First-principles data

At the r2SCAN+rVV10 level, rhombohedral PdCrSe3 [#148] shows a conventional cell volume (hexagonal axes, Z = 6) of 608.7 Å³. According to SCAN, bcc In has a unit cell volume of 53.34 Å³ and a number of atoms in the cell of 2. According to MACE-MPA-0 (machine-learned potential), monoclinic CaCdZn2 [#11] has a unit cell volume of 171.6 Å³ and a number of atoms in the cell of 8. According to r2SCAN, rhombohedral Mg2Ni3Ir [#166] has a volume of the conventional unit cell (hexagonal axes) of 244.8 Å³ and a number of formula units Z of 3.